Simulation summary

## Na3Mn3CrSe8 (space group R-3m)
DFT-r2SCAN results
mean atoms-in-molecules (AIM) charge on Na: 0.85 e
mean atoms-in-molecules (AIM) charge on Mn: 1.22 e
mean atoms-in-molecules (AIM) charge on Cr: 1.27 e
mean atoms-in-molecules (AIM) charge on Se: -0.93 e

## Na6ZnSi2 (space group C2/m)
DFT-r2SCAN results
mean atoms-in-molecules (AIM) charge on Na: 0.76 e
mean atoms-in-molecules (AIM) charge on Zn: -0.62 e
mean atoms-in-molecules (AIM) charge on Si: -1.96 e